Q: What does r²SCAN+U give for AcBi₂NiO₉Tc [#4] (remark: the magnetic order is undecided)?
A: The net magnetic moment μ is 0.14 μB per atom.

Q: What does HSE06 hybrid DFT give for BiRbSn [#186]?
A: The net magnetic moment μ is 0.00 μB per atom.

Task: estimate the PBE+U result for BaCuF₇V [#5].
Answer: net magnetic moment μ 0.00 μB per atom

Task: estimate the r2SCAN meta-GGA result for Li2Pd2O3 [Immm].
Answer: net magnetic moment μ 0.00 μB per atom

Q: What does DFT (PBEsol) give for NaO₂Ti [#166] (on the lattice of NaScO2)?
A: The net magnetic moment μ is 0.25 μB per atom.

Q: What does r2SCAN meta-GGA give for monoclinic Cu₂S₃Si?
A: The net magnetic moment μ is 0.00 μB per atom.

Q: What does HSE06 hybrid DFT give for AlO₆TeTl [#149]?
A: The net magnetic moment μ is 0.00 μB per atom.

Task: estimate the r²SCAN+U+rVV10 result for I₃KV [#70].
Answer: net magnetic moment μ 0.60 μB per atom